Computed values

DFT (PBEsol) run on tetragonal Al4AsS3 [I4/mmm], uniaxial strain ∥ [001]: +3.6% finished: density of states within about 0.2 eV of the Fermi energy = 0.318 states/eV per atom, E_strain = 7.818 meV/atom, σ (uniaxial, tension positive) = 3.842 GPa